Calculations on Sc3Bi2Sb (space group Immm) with r²SCAN+rVV10 yield a R at λ = 450 nm of 47 %, a R at λ = 550 nm of 46 %, a R at λ = 633 nm of 46 % and a R at λ = 650 nm of 46 %.
With r2SCAN meta-GGA, we obtain for Y3Pt7Ga4 (space group C2/m) a R at λ = 450 nm of 50 %, a R at λ = 550 nm of 50 %, a R at λ = 633 nm of 50 % and a R at λ = 650 nm of 50 %.